1. SnSi7 (P-43m): GFN1-xTB (tight binding) cell volume 183.7 Å³, number of formula units Z 1
2. Pt: rSCAN cell volume 61.35 Å³, number of atoms in the cell 4, volume per atom 15.34 Å³
3. InAu2SnSb2 (P-4m2): PET-OMat-S (machine-learned potential) cell volume (6 atoms) 158.0 Å³
4. Ca4N2HBr (R-3m): r2SCAN+SOC cell volume (hexagonal axes) 435.4 Å³, number of atoms in the cell 24
5. GaAlP2 (Cm): GFN1-xTB (tight binding) cell volume 553.5 Å³, number of formula units Z 6, volume per atom 23.06 Å³
6. Pb2Pt3Se2 (R-3m): r2SCAN meta-GGA cell volume (hexagonal axes) 474.8 Å³, number of atoms in the cell 21, volume per atom 22.61 Å³
7. MoW6 (R-3): r2SCAN meta-GGA cell volume (hexagonal axes, 21 atoms) 333.3 Å³
8. SnSi2O6 (C2): MACE-MPA-0 (machine-learned potential) cell volume 268.1 Å³, number of atoms in the cell 18
9. hexagonal NiSb: HSE06 hybrid DFT cell volume 67.58 Å³, number of atoms in the cell 4, volume per atom 16.90 Å³
10. Gd3TiC (Pm-3m): DFT (PBE) cell volume (5 atoms) 125.5 Å³, volume per atom 25.10 Å³
11. SiGe3 (P-4m2): DFT (PBE) cell volume 91.80 Å³, number of formula units Z 1, volume per atom 22.95 Å³
12. InO (I4/mmm): r2SCAN meta-GGA cell volume 145.7 Å³, number of formula units Z 4
13. HfScB4 (Immm): r2SCAN+SOC cell volume (12 atoms) 119.1 Å³
14. NiPt2IrSi4 (Pm): DFT (PBE) cell volume 115.1 Å³, number of atoms in the cell 8, volume per atom 14.39 Å³
15. Sr2NBr (R-3m): DFT (PBEsol) cell volume (hexagonal axes) 286.5 Å³, number of formula units Z 3
16. Ru4Fe2ZrSc2Sb3 (I4/mmm): DFT (PBEsol) cell volume 370.1 Å³, number of atoms in the cell 24
17. W3TaN6 (P63/mcm): r2SCAN meta-GGA cell volume 223.4 Å³, number of atoms in the cell 20, volume per atom 11.17 Å³
18. Os2Zr3Mg (P4/mmm): r2SCAN+rVV10 cell volume (Z = 1) 111.3 Å³, volume per atom 18.55 Å³
19. Co3NiGeSi3 (R3): MACE-MPA-0 (machine-learned potential) cell volume (hexagonal axes) 269.4 Å³, number of atoms in the cell 24
20. Bi2Sn6AuNi (C2): DFT (PBEsol) cell volume 492.6 Å³, number of atoms in the cell 20
21. SnAuNi2 (Fm-3m): PET-OMAD-S (machine-learned potential) cell volume (Z = 4) 225.9 Å³
22. MgHg3ZnTe5 (Cm): SevenNet-l3i5 (machine-learned potential) cell volume 698.4 Å³, number of atoms in the cell 20, volume per atom 34.92 Å³
23. Au3Pd2Sm (P6/mmm): r2SCAN meta-GGA cell volume 116.4 Å³, number of atoms in the cell 6
24. CuZn5 (P4/mmm): MACE-MPA-0 (machine-learned potential) cell volume 85.14 Å³, number of formula units Z 1, volume per atom 14.19 Å³